MgHfN$_{2}$ (No. 141) by DFT (r2SCAN) => density 8.59 g/cm³, energy above competing phases -158 meV/atom, cohesive energy 6.09 eV/atom
CaCu$_{4}$P$_{2}$ (No. 136) by r2SCAN+rVV10 => density 6.03 g/cm³, energy above competing phases -25 meV/atom, cohesive energy 4.21 eV/atom, states at Fermi level 0.17 per eV per atom
HgMo$_{3}$Se$_{3}$ (No. 176) by DFT (r2SCAN) => density 6.84 g/cm³, energy above competing phases 78 meV/atom, cohesive energy 3.97 eV/atom
Na$_{3}$Mn$_{2}$Sn$_{2}$ (No. 191) by DFT (r2SCAN) => density 2.48 g/cm³, energy above competing phases 506 meV/atom, cohesive energy 1.99 eV/atom, states at Fermi level 0.28 per eV per atom
LiCN (No. 129) by rev-vdW-DF2 => density 1.41 g/cm³, energy above competing phases 439 meV/atom [observed: LiCN (orthorhombic, Pnma): density 1.025 g/cm³]
Hg3ScBr6 (C2/m) by r2SCAN+rVV10 => density 6.25 g/cm³, cohesive energy 2.60 eV/atom
Cs2SrCl4 (I4/mmm) by r2SCAN+rVV10 => density 3.74 g/cm³, energy above competing phases 134 meV/atom, cohesive energy 3.72 eV/atom
Mg$_{3}$Au$_{2}$ (No. 127) by DFT (r2SCAN) => density 8.13 g/cm³, energy above competing phases 30 meV/atom, cohesive energy 2.92 eV/atom, states at Fermi level 0.30 per eV per atom
Na$_{3}$LiBr$_{4}$ (No. 36) by DFT (PBE) => density 3.02 g/cm³, energy above competing phases 18 meV/atom, cohesive energy 2.86 eV/atom
Rb$_{2}$NaLuF$_{6}$ (No. 12) by DFT (r2SCAN) => density 4.78 g/cm³, cohesive energy 4.79 eV/atom
BiRuI (No. 11) by DFT (r2SCAN) => density 8.69 g/cm³, energy above competing phases 355 meV/atom, cohesive energy 3.17 eV/atom
La2ZrN2S2 (I4/mmm) by r2SCAN+rVV10 => density 5.75 g/cm³, energy above competing phases 22 meV/atom, cohesive energy 6.50 eV/atom
Na$_{2}$HgPb (No. 216) by DFT (r2SCAN) => density 7.54 g/cm³, energy above competing phases 18 meV/atom, cohesive energy 1.61 eV/atom, states at Fermi level 0.14 per eV per atom
Cd$_{4}$PI$_{5}$ (No. 25) by r2SCAN+rVV10 => density 5.03 g/cm³, energy above competing phases 19 meV/atom, cohesive energy 2.17 eV/atom
NaCaCd$_{2}$ (No. 225) by DFT (PBE) => density 4.31 g/cm³, energy above competing phases 73 meV/atom, cohesive energy 1.31 eV/atom, states at Fermi level 0.75 per eV per atom
Sr$_{2}$Ir$_{2}$CuSi$_{3}$ (No. 38) by DFT (r2SCAN) => density 7.77 g/cm³, cohesive energy 5.19 eV/atom, states at Fermi level 0.42 per eV per atom
Zr$_{3}$MoO$_{8}$ (No. 121), spin-paired calculation by DFT (r2SCAN) => density 6.18 g/cm³, cohesive energy 6.95 eV/atom, states at Fermi level 0.85 per eV per atom
Sc$_{5}$NiSi$_{3}$ (No. 193) by DFT (PBE) => density 3.68 g/cm³, energy above competing phases 116 meV/atom, cohesive energy 4.99 eV/atom, states at Fermi level 0.80 per eV per atom
SrSnN$_{2}$ (No. 119) by DFT (r2SCAN) => density 6.27 g/cm³, cohesive energy 3.96 eV/atom
Mn$_{3}$AlC (No. 221) by DFT (PBE) => density 6.17 g/cm³, cohesive energy 4.78 eV/atom, states at Fermi level 0.69 per eV per atom
SnBrCl (No. 38) by optB86b-vdW => density 4.63 g/cm³, energy above competing phases 33 meV/atom
NaCu$_{3}$O$_{2}$ (No. 72) by DFT (r2SCAN) => density 5.35 g/cm³, cohesive energy 3.85 eV/atom
Zn3Ga2Te2O12 (C2) by DFT (PBE) => density 5.52 g/cm³, energy above competing phases 16 meV/atom, cohesive energy 4.00 eV/atom
K$_{2}$AgAuI$_{4}$ (No. 42) by r2SCAN+rVV10 => density 4.88 g/cm³, cohesive energy 2.71 eV/atom
YCo$_{3}$ (No. 166) by DFT (r2SCAN) => density 7.51 g/cm³, energy above competing phases 42 meV/atom, cohesive energy 4.66 eV/atom, states at Fermi level 0.88 per eV per atom
BaGe$_{2}$ (No. 191) by DFT (r2SCAN) => density 5.52 g/cm³, energy above competing phases 93 meV/atom, cohesive energy 3.80 eV/atom, states at Fermi level 0.44 per eV per atom [observed: BaGe2 (orthorhombic BaSi2 type, Pnma): density 5.14 g/cm³]
La$_{2}$Fe$_{2}$Si$_{2}$C (No. 12) by DFT (r2SCAN) => density 5.96 g/cm³, cohesive energy 5.38 eV/atom, states at Fermi level 0.49 per eV per atom
GaBNP (No. 156) by DFT (PBEsol) => density 4.452 g/cm³, mean distance to the nearest neighbour 1.774 Å, lattice constant a 3.179 Å, lattice constant c 5.350 Å, mean distance from the Ga site to its 3 nearest neighbours 1.963 Å
Ni$_{3}$Zn (No. 194) by DFT (r2SCAN) => density 9.08 g/cm³, energy above competing phases 29 meV/atom, cohesive energy 3.96 eV/atom, states at Fermi level 0.79 per eV per atom
NiSiP (P213) by DFT (r2SCAN) => density 4.67 g/cm³, cohesive energy 4.37 eV/atom, states at Fermi level 0.588 per eV per atom
LaPtH$_{6}$ (No. 166) by DFT (r2SCAN) => density 7.10 g/cm³, cohesive energy 3.37 eV/atom, states at Fermi level 0.19 per eV per atom
AcMnPO (P4/nmm) by DFT (r2SCAN) => density 6.96 g/cm³, cohesive energy 5.45 eV/atom